[HSE] La₃CdO (Pm3̄m, #221), under uniaxial strain of +2% in the [110] direction, other dimensions fixed: lowest optical-branch frequency at the BZ center (negative for an imaginary mode) = 71.76 1/cm